Computed values

orthorhombic Co$_5$Ni$_3$Pt$_2$ (Amm2, orthorhombic); DFT (PBEsol); conventional cell volume (20 atoms): 230.6 Å³